formula  space group  case  method  remark  result
zircon-type titanium orthosilicate  -  -  HSE06+BSE  -  E_b^exc of the direct-exciton ground state 0.464 eV; E_opt (first bright exciton) 4.044 eV; real part of the complex refractive index at 589 nm with excitonic effects 2.383
TiAs₂O₆Cl₂  P3̄  -  G0W0+BSE  -  E_b^exc of the direct-exciton ground state 1.458 eV; E_opt (first bright exciton) 4.221 eV; real part of the complex refractive index at 589 nm with excitonic effects 1.866
C₂H₃AgClN  P2₁/m  at 4.5 GPa  HSE06+BSE  -  E_b^exc of the direct-exciton ground state 0.941 eV; E_opt (first bright exciton) 3.303 eV; real part of the complex refractive index at 589 nm with excitonic effects 2.112
YAsO₃  R3m  -  HSE06+BSE  -  E_b^exc of the direct-exciton ground state 0.913 eV; E_opt (first bright exciton) 4.869 eV; real part of the complex refractive index at 589 nm with excitonic effects 1.966
HfSiO4  I41/amd  -1% biaxial strain in the (100) plane  HSE06+BSE  doubtful: the k-points may have missed a band edge, or a crossing of bands  E_b^exc of the direct-exciton ground state 1.048 eV
Al₅H₉  I4mm  -  HSE06+BSE  -  E_b^exc of the direct-exciton ground state 1.273 eV; E_opt (first bright exciton) 1.921 eV
PSF3  Pmn21  at 1.5 GPa  HSE06+BSE  -  E_b^exc of the direct-exciton ground state 2.220 eV; E_opt (first bright exciton) 4.112 eV; real part of the complex refractive index at 589 nm with excitonic effects 1.653
aluminium vanadate (AlVO₄)  Cmcm  -  HSE06+BSE  -  E_b^exc of the direct-exciton ground state 1.277 eV; E_opt (first bright exciton) 3.471 eV; real part of the complex refractive index at 589 nm with excitonic effects 2.099